First-principles data

* orthorhombic intermetallic Ru₄NiPdAl₄ (space group Amm2, orthorhombic): PBEsol unit-cell volume 263.1 Å³, number of formula units Z 2
* ZrMoN2 (space group P-6m2): PET-MAD-S 1.6 (machine-learned potential) unit-cell volume 43.35 Å³, number of formula units Z 1, volume per atom 10.84 Å³